Computed values

With r²SCAN+rVV10 with HSE06 band edges, we obtain for tetragonal VNi3(101) deposited on hexagonal MoS2(0001) (remark: this method failed a lab check: a barrier's change between two metals on one substrate) a φBn of 0.673 eV and a φBp of 0.774 eV. Calculations on cubic Fe(110) deposited on antifluorite Na2Te(110) with r²SCAN+rVV10 with HSE06 band edges (remark: this method failed a lab check: a barrier's change between two metals on one substrate) yield a φBn of 0.381 eV and a φBp of 2.34 eV. With r²SCAN+rVV10 with HSE06 band edges, we obtain for Sn(100)/CdF2(110) a φBn of 0.43 eV. Calculations on Re(0001) on Sr2TiO4(001) (K2NiF4 structure) with r²SCAN+rVV10 with HSE06 band edges (remark: the interface didn't stay intact) yield a φBn of 0.20 eV. Calculations on Fm-3m LaSe(100) on Pnma YF3(010) with r²SCAN+rVV10 with HSE06 band edges (remark: this method failed a lab check: a barrier's change between two metals on one substrate) yield a φBn of 1.86 eV and a φBp of 8.45 eV. With r²SCAN+rVV10 with HSE06 band edges, we obtain for monolayer SnS2 on a RuO2(110) electrode (remark: this method failed a lab check: a barrier's change between two contacts, against spectra) a φBn of 0.641 eV and a φBp of 1.82 eV. With r²SCAN+rVV10 with HSE06 band edges, we obtain for Pm-3m ScRh3(110) on Ia-3 Dy2O3(110) (remark: this method failed a lab check: a barrier's change between two metals on one substrate; 4f levels left out) a φBn of 1.47 eV and a φBp of 4.02 eV. Calculations on the 6H-SiC(0001)–ScRh interface with r²SCAN with HSE06 band edges (remark: this method failed its lab check) yield a φBn of 1.26 eV and a φBp of 1.65 eV. Calculations on Tl on SiGe(001) with r²SCAN with HSE06 band edges yield a φBn of 0.847 eV and a φBp of 0.187 eV. Calculations on I41md TaAs(103) on F-43m BeTe(110) with r²SCAN+rVV10 with HSE06 band edges (remark: this method failed a lab check: a barrier's change between two metals on one substrate) yield a φBn of 1.54 eV and a φBp of 0.847 eV. With r²SCAN+rVV10 with HSE06 band edges, we obtain for hexagonal Ru2B3(10-12) deposited on trigonal TiS2(0001) (remark: this method failed a lab check: a barrier's change between two metals on one substrate) a φBn of 0.25 eV and a φBp of 0.37 eV. Calculations on hexagonal Hf3Al3C5(0001) deposited on B3 BeTe(110) with r²SCAN+rVV10 with HSE06 band edges (remark: this method failed a lab check: a barrier's change between two metals on one substrate) yield a φBn of 1.56 eV and a φBp of 0.823 eV. With r²SCAN with hybrid band edges, we obtain for Ti0.6Si0.4O2/InGaAs2 (remark: a learned potential made the glass; this method failed its lab check) a CBM of the insulator relative to the semiconductor of 2.17 eV and a VBM of the semiconductor relative to the insulator of 3.428 eV. With r²SCAN with HSE06 band edges, we obtain for the InAlP2(001)–Ag interface (remark: this method failed a lab check: a barrier's change between two contacts on one III–V crystal; this method failed a lab check: a barrier's change between two nitrides or other such compounds on Si or Ge) a φBn of 1.19 eV and a φBp of 1.05 eV. Calculations on hexagonal WC(11-20) deposited on orthorhombic Ag2O3(010) with r²SCAN+rVV10 with HSE06 band edges (remark: this method failed a lab check: a barrier's change between two metals on one substrate) yield a φBn of 0.31 eV and a φBp of 1.40 eV. Calculations on the InGaAs2(110)–Pt2Ge interface with r²SCAN with HSE06 band edges (remark: this method failed a lab check: a barrier's change between two contacts on one III–V crystal; this method failed a lab check: a barrier's change between two nitrides or other such compounds on Si or Ge) yield a φBn of 0.0638 eV and a φBp of 0.455 eV.